First-principles data

Ga4Sb2O9 (Pbam); DFT (r2SCAN); shear modulus: 59 GPa; Young's modulus: 150 GPa
copper germanate (P-1); r2SCAN+U; net moment: 0.00 μB per atom
half-Heusler VCoSb; G₀W₀@PBEsol; lifetime of electrons at 2 eV by G0W0 from PBEsol: 1.7 fs; inelastic mean free path of electrons at 2 eV by G0W0 from PBEsol: 1.0 nm; inelastic mean free path of electrons at 5 eV by G0W0 from PBEsol: 1.0 nm; lifetime of holes at 2 eV by G0W0 from PBEsol: 4.8 fs; inelastic mean free path of holes at 2 eV by G0W0 from PBEsol: 0.6 nm; ratio of majority to minority electrons' paths at 2 eV by G0W0 from PBEsol: 1.84
lithium tellurate (P4122); DFT (r2SCAN); electrons per atom (filled shells, Te 5s): 0.7; band centre from the valence band top (filled shells, Te 5s): -9.07 eV; electrons per atom (filled shells, Te 5p): 1.3; band centre from the valence band top (filled shells, Te 5p): -4.93 eV; electrons per atom (filled shells, O 2p): 5.1; band centre from the valence band top (filled shells, O 2p): -1.98 eV
Ag2BeSiTe4 (I-4); r2SCAN and r2SCAN+rVV10; static permittivity: 10.6
Ba2Sr2P2O (I4/mmm), mobile electrons; r2SCAN + SOC (remark: The undoped crystal's own electrons and holes change the coefficient by 10 μV/K or more up to 10¹⁸ per cm³ at 900 K, and the second set's often at heavier doping and lower temperature too. Those values hang on the gap, and on giving electrons and holes the same relaxation time. r2SCAN usually makes a gap too narrow. HSE06 gives these bands a gap of 1.19 eV); Seebeck coefficient at 900 K (doping 1e+18 per cm³): -472 μV/K; Seebeck coefficient at 900 K (doping 1e+19 per cm³): -314 μV/K; Seebeck coefficient at 900 K (doping 1e+20 per cm³): -142 μV/K
Ta2Co2AlSb(110) (I-42d), Ta2Co2AlSb-terminated, with Ta2Co2AlSb beneath; DFT (r2SCAN); tensile surface stress averaged over directions: 1.8 N/m
Ag3VS4 (Pmn21); r2SCAN + SOC (remark: The undoped crystal's own electrons and holes change the coefficient by 10 μV/K or more up to 10¹⁸ per cm³ at 600 K and up to 10¹⁹ at 900 K, and the second set's often at heavier doping and lower temperature too. Those values hang on the gap, and on giving electrons and holes the same relaxation time. r2SCAN usually makes a gap too narrow. HSE06 gives these bands a gap of 1.38 eV); undoped Seebeck coefficient with scattering by density of states (600 K): 647 μV/K; undoped Seebeck coefficient with scattering by density of states (900 K): 428 μV/K
YNiC2 (Amm2); revTPSS; volume: 12.0 Å³ per atom
La3CoGaS7 (P63); DFT (r2SCAN); net moment: 0.00 μB per atom
LaY2Rh (Cmcm); DFT (r2SCAN); electrons per atom (filled shells, La 5d): 2.4; band centre from the Fermi level (filled shells, La 5d): -1.54 eV; electrons per atom (filled shells, La 4f): 0.2; band centre from the Fermi level (filled shells, La 4f): -1.57 eV; electrons per atom (filled shells, Y 4d): 1.9; band centre from the Fermi level (filled shells, Y 4d): -1.48 eV
Rb2CdThS4 (P2/m); r2SCAN+rVV10; electron mass (along b): 0.56 m_e; electron mass (along [101]): 0.61 m_e; electron mass (at 8° from [10−1]): 4.1 m_e